Calculated properties

FeMoN$_2$ in P6$_3$/mmc, #194 | DFT-HSE06 | computed band gap: 0.9 eV
SrSnSiS$_4$ in P2$_1$/m, #11 | DFT-r2SCAN | avg. Bader vol. (Sr): 19.2 Å3 | avg. Bader vol. (Sn): 24.2 Å3 | avg. Bader vol. (Si): 5.4 Å3 | avg. Bader vol. (S): 30.6 Å3
Sc4Zn in I4/mmm | DFT-r2SCAN | formation energy from the elements: -0.1 eV atom⁻¹
K$_4$HgCdTe$_2$(02$\bar{2}$1) slab in R$\bar{3}$m, #166 | r2SCAN+rVV10 | surface formation energy: 0.3 J m⁻²
Ca$_2$ZnIn$_2$ in C2/m, #12 | DFT-r2SCAN | CIE 1976 lightness: 81 | a* (CIELAB colour): -1 | b* (CIELAB color): 6 | CIELAB chroma C*: 7
CaNbRh$_2$ in P4/mmm, #123 | DFT (LDA) | electronic density of states near the Fermi level (within about 0.2 eV): 0.853 states/eV per atom | Fermi velocity averaged over the Fermi surface: 2.601 10⁵ m/s
orthorhombic SmMnO$_3$ | r2SCAN+U | root-mean-square displacement of Sm along one axis at 0 K: 0.031 Å | root-mean-square displacement of Mn along one axis at 0 K: 0.037 Å | root-mean-square displacement of O along one axis at 0 K: 0.055 Å
V3WSe8 in Cm, at 600 K | r2SCAN+rVV10 | phonon thermal conductivity in the a direction inside one 100 nm grain: 0.61 W/mK | single-grain lattice thermal conductivity κ$_l$ (b axis, 100 nm grain): 10 W/mK | κ$_L$ ∥ c (within one 100 nm grain): 5.1 W/mK